Within r2SCAN, Hf5Ru6In (space group Immm) is found to have an E_above_hull of 0.0 meV atom⁻¹, a cohesive energy of 6.78 eV/atom, a density of states at the Fermi energy of 0.22 per eV per atom, an unrenormalized Sommerfeld coefficient γ0 of 6.1 mJ/(mol K²), a calculated density of 13.35 g/cc and a ΔEf with SOC of -0.784 eV/atom.
Ca2AgZn7 (space group P-4m2) was studied in r2SCAN, where its E_above_hull equals 37 meV atom⁻¹, its cohesive energy equals 1.97 eV/atom, its density of states at the Fermi energy equals 0.45 per eV per atom, its unrenormalized Sommerfeld coefficient γ0 equals 10.7 mJ/(mol K²) and its calculated density equals 5.67 g/cc.
Within r2SCAN, CaPdSi2 (space group Immm) is found to have an E_above_hull of 84 meV atom⁻¹, a cohesive energy of 4.50 eV/atom, a density of states at the Fermi energy of 0.31 per eV per atom, an unrenormalized Sommerfeld coefficient γ0 of 2.92 mJ/(mol K²) and a calculated density of 4.60 g/cc.
Within r2SCAN, Zr3NiIr2Zn2Al (space group Amm2) is found to have an E_above_hull of 30 meV atom⁻¹, a cohesive energy of 5.46 eV/atom, a density of states at the Fermi energy of 0.75 per eV per atom, an unrenormalized Sommerfeld coefficient γ0 of 16.02 mJ/(mol K²), a calculated density of 9.72 g/cc and a ΔEf with SOC of -0.736 eV/atom.